Calculated properties

* BN (#187), isolated sheet, 2-layer: rVV10 cleavage energy 0.46 J/m2
* Zn2NCl (#160), isolated sheet, 1L: PBE+D3(BJ) cleavage energy 0.34 J/m2
* As (#64), isolated sheet, 1L: PBE+D3(BJ) cleavage energy 0.62 J/m2
* Sb2OS2 (#12), isolated sheet, 2-layer: rev-vdW-DF2 cleavage energy 0.43 J/m2
* PbBr2 (#62), isolated sheet, 1L: rev-vdW-DF2 cleavage energy 0.16 J/m2
* α-SnO (P4/nmm), sheet, 2 layers: PBE+D3(BJ) cleavage energy 0.57 J/m2
* ZrTiSe4 (P2/m), sheet, 1 layer: PBE+D3(BJ) cleavage energy 0.50 J/m2
* BiScSTe2 (R3m), sheet, 2 layers: PET-OMat-S+D3(BJ) (machine-learned potential) cleavage energy 0.67 J/m2
* HfZrS4 (#12), isolated sheet, 1L: PET-OMAD-S+D3(BJ) (machine-learned potential) cleavage energy 0.67 J/m2
* MoSSe (P-3m1), sheet, 1 layer: PBE+D3(BJ) cleavage energy 0.54 J/m2
* alpha-V2O5 (Pmmn), sheet, 2 layers: PBE+D3(BJ) cleavage energy 0.43 J/m2
* NbSSe (#164), isolated sheet, 2-layer: PBE+D3(BJ) cleavage energy 0.55 J/m2
* BiSbSeTe2 (#160), isolated sheet, 1L: PBE+D3(BJ) cleavage energy 0.44 J/m2
* Sb2Te3 (#62), isolated sheet, 2-layer: PBE+D3 cleavage energy 0.39 J/m2
* BiBr3 (#162), isolated sheet, 1L: PBE+D3(BJ) cleavage energy 0.17 J/m2
* CrPS4 (#12), isolated sheet, 2-layer: rev-vdW-DF2 cleavage energy 0.31 J/m2
* HfTaS2Te2 (#10), isolated sheet, 2-layer: r2SCAN+D3(BJ) cleavage energy 0.42 J/m2
* PdTa2S3Se3 (#8), isolated sheet, 1L: PBE+D3(BJ) cleavage energy 0.53 J/m2
* BiSbTe3 (R3m), sheet, 3 layers: PBE+D3(BJ) cleavage energy 0.47 J/m2
* SnGeSe4 (P2/m), sheet, 2 layers: PBE+D3(BJ) cleavage energy 0.38 J/m2
* MnBi2Te4 (#166), isolated sheet, 2-layer: PBE+D3(BJ) cleavage energy 0.45 J/m2
* CuSnO2 (#99), isolated sheet, 3-layer: r2SCAN+D3(BJ) cleavage energy 0.34 J/m2
* GaS (#186), isolated sheet, 3-layer: r2SCAN+D3(BJ) cleavage energy 0.27 J/m2
* SnSSe (P63mc), sheet, 1 layer: PET-OMat-S+D3(BJ) (machine-learned potential) cleavage energy 0.35 J/m2